{"compound": "MnFe₃Co₈Ga₄", "space_group": "#166", "method": "r2SCAN", "plasma frequency [eV]": 4.44, "rms Fermi velocity [×10⁵ m/s]": 4.59, "resistivity times mean free path [×10⁻¹⁶ Ω m²]": 13.8, "lowest plasma frequency [eV]": 3.59, "highest plasma frequency [eV]": 4.81, "resistivity times mean free path along best axis [×10⁻¹⁶ Ω m²]": 12.0}